Computed values

## La₂Ti₃O₉ (I23, no. 197)
r²SCAN results
2p-projected electron count per O site in the occupied bands: 4.8
occupied O 2p band centre relative to the VBM: -2.00 eV

## Nb₉Ni₄Ge (I4/mcm, no. 140)
r²SCAN results
450 nm reflectance: 60 %
550 nm reflectance: 61 %
633 nm reflectance: 63 %
650 nm reflectance: 64 %